| Compound | Symmetry | Theory | Calculated excess of the least direct gap over the band gap by DD-RSH-CAM [eV] |
|---|---|---|---|
| cubic AuFr | Fm-3m, #225 | DD-RSH-CAM with spin-orbit coupling | 0.00 |
| tetragonal Ga2TeS2 | I4_1md, #109 | DD-RSH-CAM with spin-orbit coupling | 0.07 |
| tetragonal BeMgSe2 | I-42d, #122 | DD-RSH-CAM with spin-orbit coupling | 0.00 |